Computed values

r²SCAN+U run on PuNiSrO6 [C2/c, No. 15] finished: average on-site IFC (Sr) = 98 N/m, average on-site IFC (Ni) = 331 N/m, average on-site IFC (Pu) = 754 N/m, average on-site IFC (O) = 176 N/m
r²SCAN+rVV10 run on MgSe (magnesium selenide) [P63/m, No. 176] finished: average on-site IFC (Mg) = 99 N/m, average on-site IFC (Se) = 109 N/m
r2SCAN meta-GGA run on CaGa2S4 (calcium gallium sulfide) [Cccm, No. 66] finished: average on-site IFC (Ca) = 48 N/m, average on-site IFC (Ga) = 191 N/m, average on-site IFC (S) = 138 N/m
r2SCAN meta-GGA run on marcasite-type nickel diselenide [Pnnm, No. 58] finished: average on-site IFC (Ni) = 96 N/m, average on-site IFC (Se) = 133 N/m
r2SCAN meta-GGA run on MgCuP2O7 [P-1, No. 2] finished: average on-site IFC (Cu) = 194 N/m, average on-site IFC (Mg) = 158 N/m, average on-site IFC (P) = 1016 N/m, average on-site IFC (O) = 375 N/m
r²SCAN+U run on BaCoP2O8 [R-3, No. 148] finished: average on-site IFC (Ba) = 71 N/m, average on-site IFC (Co) = 517 N/m, average on-site IFC (P) = 894 N/m, average on-site IFC (O) = 331 N/m
r²SCAN+U run on NiMg6O8 [Fm-3m, No. 225] finished: average on-site IFC (Mg) = 193 N/m, average on-site IFC (Ni) = 589 N/m, average on-site IFC (O) = 223 N/m
r2SCAN meta-GGA run on K3ScSi2O7 [P63/mmc] finished: average on-site IFC (K) = 55 N/m, average on-site IFC (Sc) = 247 N/m, average on-site IFC (Si) = 736 N/m, average on-site IFC (O) = 282 N/m
r2SCAN meta-GGA run on Al6Ca4O12Te [I-43m, No. 217] finished: average on-site IFC (Ca) = 117 N/m, average on-site IFC (Al) = 482 N/m, average on-site IFC (O) = 287 N/m, average on-site IFC (Te) = 61 N/m
r²SCAN+rVV10 run on C12H18BaN8O10 [C2] finished: average on-site IFC (Ba) = 106 N/m, average on-site IFC (C) = 828 N/m, average on-site IFC (O) = 385 N/m, average on-site IFC (N) = 837 N/m, average on-site IFC (H) = 236 N/m
r²SCAN+rVV10 run on ZnCd4Se5 [R3m, No. 160] finished: average on-site IFC (Cd) = 96 N/m, average on-site IFC (Zn) = 77 N/m, average on-site IFC (Se) = 121 N/m
r²SCAN+rVV10 run on Sn3S4 [C2/m, No. 12] finished: average on-site IFC (Sn) = 102 N/m, average on-site IFC (S) = 94 N/m